MgAlBO4 in No. 62 was studied in r2SCAN, where its net magnetization equals 0.00 Bohr magnetons per atom.
Within PBE, SrMgAg2 in No. 225 is found to have a net magnetization of 0.00 Bohr magnetons per atom.
NaHgAs in No. 186 was studied in r2SCAN, where its net magnetization equals 0.00 Bohr magnetons per atom.
KCr3O6 in No. 12 was studied in r2SCAN+U, where its net magnetization equals 0.70 Bohr magnetons per atom.
Be(NO3)2 in I-42d was studied in optB86b-vdW, where its net magnetization equals 0.00 Bohr magnetons per atom.
SrAgSF in P4/nmm was studied in r2SCANh, where its net magnetization equals 0.00 Bohr magnetons per atom.
Fe2SbO6 in No. 136 was studied in r2SCAN+U, where its net magnetization equals 0.00 Bohr magnetons per atom.
NaLiTeO3 in No. 146 was studied in r2SCAN+rVV10, where its net magnetization equals 0.00 Bohr magnetons per atom.
Within r2SCAN, NaNbB4 in No. 191 is found to have a net magnetization of 0.00 Bohr magnetons per atom.
Within r2SCAN+rVV10, lithium hydrogen sulfide in No. 9 is found to have a net magnetization of 0.00 Bohr magnetons per atom.
Within r2SCAN, Sr2Ta3O9 in No. 123 is found to have a net magnetization of 0.00 Bohr magnetons per atom.
Mg2SbI in No. 164 was studied in r2SCAN+rVV10, where its net magnetization equals 0.00 Bohr magnetons per atom.
Within r2SCAN, BeSc2S4 in No. 62 is found to have a net magnetization of 0.00 Bohr magnetons per atom.
Within PBE, AgCuCl2 in No. 122 is found to have a net magnetization of 0.00 Bohr magnetons per atom.
Sc2Ti8As11 in P-6m2 was studied in r2SCAN, where its net magnetization equals 0.00 Bohr magnetons per atom.
Within r2SCAN, inverse spinel copper(II) ferrite in No. 74 is found to have a net magnetization of 0.14 Bohr magnetons per atom. When CuFe2O4 (spinel) is measured, the saturation moment per atom is 0.186 μB.
Within PBE, Sr3CaSc2Ru2O12 in No. 146 is found to have a net magnetization of 0.30 Bohr magnetons per atom.
MnIr3Pt2Cu2 in No. 99 was studied in r2SCAN, where its net magnetization equals 0.00 Bohr magnetons per atom.
cesium diiodobromide in No. 36 was studied in r2SCAN+rVV10, where its net magnetization equals 0.00 Bohr magnetons per atom.
K4AgI3 in No. 221 was studied in r2SCAN+rVV10, where its net magnetization equals 0.00 Bohr magnetons per atom.
Within r2SCAN+rVV10, La6ZnIn in No. 123 is found to have a net magnetization of 0.00 Bohr magnetons per atom.
Li2MgS2 in No. 164 was studied in HSE06, where its net magnetization equals 0.00 Bohr magnetons per atom.
RhBi3 in No. 62 was studied in r2SCAN+D4, where its net magnetization equals 0.00 Bohr magnetons per atom.
Within r2SCAN, Mg2RhP in Fm-3m is found to have a net magnetization of 0.00 Bohr magnetons per atom.